DFT results

We ran HSE on Ba2BiFeO5 [Cmc21] and found that its size of the largest magnetic moment inside any iron atomic sphere is 3.71 μB and its size of the largest magnetic moment inside any oxygen atomic sphere is 0.23 μB.

We ran HSE on Ce1 O5 V2 [No. 63] and found that its size of the largest magnetic moment inside any vanadium atomic sphere is 1.15 μB, its size of the largest magnetic moment inside any cerium atomic sphere is 0.94 μB and its size of the largest magnetic moment inside any oxygen atomic sphere is 0.13 μB.

We ran HSE on Bi2(O2)F6 [P21/c] and found that its size of the largest magnetic moment inside any oxygen atomic sphere is 0.56 μB.

When Ruddlesden–Popper SrTb$_{2}$Fe$_{2}$O$_{7}$ is calculated with HSE (remark: 4f moments left out), the size of the largest magnetic moment inside any iron atomic sphere is 3.92 μB.

When Ag1 Ba1 Cl6 Mg1 [No. 5] is calculated with HSE, the size of the largest magnetic moment inside any silver atomic sphere is 0.43 μB and the size of the largest magnetic moment inside any chlorine atomic sphere is 0.12 μB.

When Co2 Si2 Sr1 [No. 63] is calculated with HSE, the size of the largest magnetic moment inside any cobalt atomic sphere is 1.25 μB.

When K2NaMnBr5 [Cmc21] is calculated with HSE, the size of the largest magnetic moment inside any manganese atomic sphere is 4.46 μB.

We ran HSE on Ba1 N4 Na3 O12 [No. 155] and found that its size of the largest magnetic moment inside any nitrogen atomic sphere is 0.11 μB.

When Ag3 Cl8 Mn1 [No. 12] is calculated with HSE, the size of the largest magnetic moment inside any manganese atomic sphere is 4.47 μB, the size of the largest magnetic moment inside any silver atomic sphere is 0.41 μB and the size of the largest magnetic moment inside any chlorine atomic sphere is 0.26 μB.

When Au2 I4 Mn1 [No. 121] is calculated with HSE, the size of the largest magnetic moment inside any manganese atomic sphere is 4.53 μB.

We ran HSE on C$_{4}$H$_{12}$CuN$_{2}$O$_{6}$ [No. 15] and found that its size of the largest magnetic moment inside any copper atomic sphere is 0.74 μB.

We ran HSE on ferrous selenate (FeSeO$_{4}$) [No. 63] and found that its size of the largest magnetic moment inside any iron atomic sphere is 3.46 μB.

When Ag7 F12 Ni1 [No. 148] is calculated with HSE, the size of the largest magnetic moment inside any nickel atomic sphere is 1.76 μB, the size of the largest magnetic moment inside any silver atomic sphere is 0.31 μB and the size of the largest magnetic moment inside any fluorine atomic sphere is 0.14 μB.

We ran HSE on C$_{20}$H$_{8}$F$_{12}$N$_{2}$O$_{8}$Ru$_{2}$ [No. 2] and found that its size of the largest magnetic moment inside any ruthenium atomic sphere is 0.76 μB.

We ran HSE on As1 K1 Rb1 [No. 51] and found that its size of the largest magnetic moment inside any arsenic atomic sphere is 0.16 μB.

When F4 Fe1 Li1 [No. 15] is calculated with HSE, the size of the largest magnetic moment inside any iron atomic sphere is 4.11 μB.